| Crystal | Symmetry | Theory | Result |
|---|---|---|---|
| antifluorite Na2Te | - | PBEsol | volume of the conventional unit cell (12 atoms) 380.6 Å³ |
| AlMn4Ti3 | Im-3m | r2SCAN | volume of the conventional unit cell (16 atoms) 217.6 Å³; volume per atom 13.60 Å³ |
| Co4GeSi3 | Amm2 | MACE-MPA-0 (machine-learned potential) | volume of the conventional unit cell (16 atoms) 184.6 Å³ |
| Ge3Se4 | R-3m | r²SCAN+rVV10 | volume of the conventional unit cell (hexagonal axes, Z = 3) 465.4 Å³ |
| AlK3O3 | C2/m | r2SCAN | volume of the conventional unit cell 479.6 Å³; number of atoms in the cell 28 |
| Fe2Ba2OSe2F2 | I4/mmm | PBEsol | volume of the conventional unit cell (Z = 2) 329.3 Å³; volume per atom 18.30 Å³ |
| Au5Sc4Ca | P4/mmm | r2SCAN | volume of the conventional unit cell 201.3 Å³; number of atoms in the cell 10 |
| CsB4O6 | R-3c | r2SCAN | volume of the conventional unit cell (hexagonal axes) 1727 Å³; number of formula units Z 12; volume per atom 13.08 Å³ |
| TiGeO4 | Cmmm | PBE | volume of the conventional unit cell 123.0 Å³; number of atoms in the cell 12 |
| Al6Zn3Ca2 | P-62m | r2SCAN | volume of the conventional unit cell (11 atoms) 215.4 Å³ |
| Ru2LaSi2N | I4/mmm | r²SCAN+SOC | volume of the conventional unit cell 192.3 Å³; number of formula units Z 2 |
| ordered Zr0.25Ti0.75O2 | I-42m | PET-OMat-S (machine-learned potential) | volume of the conventional unit cell 253.4 Å³; number of atoms in the cell 24 |
| ordered ZnTe0.25Se0.75 | P-43m | HSE06+D3 | volume of the conventional unit cell (8 atoms) 187.8 Å³ |
| PbCdMo4B4 | I-42m | r2SCAN | volume of the conventional unit cell 534.8 Å³; number of atoms in the cell 40; volume per atom 13.37 Å³ |
| Mg3Ca3N4 | C2 | r2SCAN | volume of the conventional unit cell (Z = 2) 302.1 Å³ |
| Ti3C2N | P-3m1 | r²SCAN+SOC | volume of the conventional unit cell (Z = 1) 59.47 Å³ |
| K2ZnB2O5 | C2/c | r2SCAN | volume of the conventional unit cell (40 atoms) 557.2 Å³ |
| SiGe3 | P-4m2 | PET-OMat-S (machine-learned potential) | volume of the conventional unit cell 91.48 Å³; number of formula units Z 1; volume per atom 22.87 Å³ |
| InCuAgY | F-43m | LDA | volume of the conventional unit cell (Z = 4) 293.8 Å³ |
| HfO2 | P42/nmc | r2SCAN | volume of the conventional unit cell 65.57 Å³; number of atoms in the cell 6 |
| Ga2S3 | Cmc2_1 | r²SCAN+D3(BJ)-ATM | volume of the conventional unit cell (20 atoms) 402.2 Å³ |
| La3Ca2N4 | C2/m | r2SCAN | volume of the conventional unit cell (18 atoms) 357.8 Å³; volume per atom 19.88 Å³ |
| Ca4CI4 | I4/mmm | r2SCAN | volume of the conventional unit cell 537.0 Å³; number of atoms in the cell 18; volume per atom 29.83 Å³ |
| LaBaSe2F | P4/nmm | r2SCAN | volume of the conventional unit cell 285.3 Å³; number of atoms in the cell 10 |
| Zr3N4 | Fd-3m | PET-MAD-S 1.6+D3(BJ) (machine-learned potential) | volume of the conventional unit cell 752.6 Å³; number of formula units Z 8; volume per atom 13.44 Å³ |
| Ti3Pt | Pm-3n | MEAM (force field) | volume of the conventional unit cell (8 atoms) 131.8 Å³ |
| Sn | Pm-3m | GFN1-xTB (tight binding) | volume of the conventional unit cell (1 atom) 24.38 Å³ |
| Pd2Nb4Ca | P4_2/mnm | r2SCAN | volume of the conventional unit cell 284.5 Å³; number of formula units Z 2 |
| IrLi2Br6 | P-31m | rVV10 | volume of the conventional unit cell 224.1 Å³; number of formula units Z 1 |
| UNiBi2 | P4/nmm | r2SCAN | volume of the conventional unit cell 194.6 Å³; number of atoms in the cell 8 |
| Ag4SeO5 | I4/m | PBEsol | volume of the conventional unit cell 247.4 Å³; number of atoms in the cell 20; volume per atom 12.37 Å³ |
| CaBr2 | Fm-3m | PET-MAD-S 1.6+D3(BJ) (machine-learned potential) | volume of the conventional unit cell 355.7 Å³; number of formula units Z 4; volume per atom 29.64 Å³ |